r2SCAN+rVV10 run on RbScZrO4 [P2_1/m, monoclinic] finished: volume of the conventional unit cell (Z = 2) = 235.2 Å³
GGA-PBE run on Al2AsP [P-4m2] finished: cell volume (4 atoms) = 88.82 Å³